According to DFT (r2SCAN), Ti$_2$C (dititanium carbide) in P4$_2$/mnm has a unit cell volume (Z = 2) of 78.87 Å³ and a volume per atom of 13.14 Å³.
At the DFT (r2SCAN) level, CaHf$_2$N$_3$ in Fddd shows a unit cell volume of 1184 Å³ and a number of formula units Z of 16.
At the rev-vdW-DF2 level, gamma-InSe in R3m shows a unit cell volume (hexagonal axes, 12 atoms) of 358.6 Å³.
At the vdW-DF3-opt1 level, InGa$_3$PSb$_2$As in Pmm2 shows a volume of the conventional unit cell (8 atoms) of 211.3 Å³.
At the DFT-PBE level, CuAu-ordered GaAlAs2 in P-4m2 shows a conventional cell volume of 96.27 Å³, a number of formula units Z of 1 and a volume per atom of 24.07 Å³.
According to vdW-DF3-opt2, Li$_2$(NH$_3$)Te in C2/m has a volume of the unit cell (Z = 4) of 403.8 Å³ and a volume per atom of 14.42 Å³.
According to DFT-PBEsol, TiCuNiGa in F$\bar{4}$3m has a unit-cell volume (Z = 4) of 202.2 Å³ and a volume per atom of 12.64 Å³.
At the r2SCAN+rVV10 level, NaSrPO$_4$ in Pnma shows a unit-cell volume (Z = 4) of 399.0 Å³.
According to DFT (r2SCAN), Ta8WRe3Au12 in Pm has a volume of the unit cell (Z = 1) of 412.6 Å³.
According to DFT (r2SCAN), Au2InGaS4 in I-4 has a conventional cell volume of 362.0 Å³ and a number of formula units Z of 2.
According to DFT (r2SCAN), MgRh$_2$SnO$_6$ in R3 has a cell volume V (hexagonal axes) of 326.7 Å³, a number of formula units Z of 3 and a volume per atom of 10.89 Å³.
At the hybrid DFT (HSE06) level, CuBe$_2$GaS$_4$ in I$\bar{4}$ shows a volume of the unit cell (Z = 2) of 262.4 Å³ and a volume per atom of 16.40 Å³.
At the DFT (r2SCAN) level, HfZr$_2$Ti$_2$O$_{10}$ in R3m shows a volume of the conventional unit cell (hexagonal axes) of 460.7 Å³, a number of atoms in the cell of 45 and a volume per atom of 10.24 Å³.
At the DFT-PBEsol level, Nb2W3Pt in Cmmm shows a unit-cell volume of 193.0 Å³, a number of atoms in the cell of 12 and a volume per atom of 16.09 Å³.
At the DFT-PBEsol level, CsAlTe2 in C2/c shows a volume of the unit cell (Z = 4) of 631.7 Å³ and a volume per atom of 39.48 Å³.
At the SevenNet-0 (machine-learned potential) level, SrBaRu$_2$O$_6$ in Fm$\bar{3}$m shows a conventional cell volume (40 atoms) of 521.7 Å³.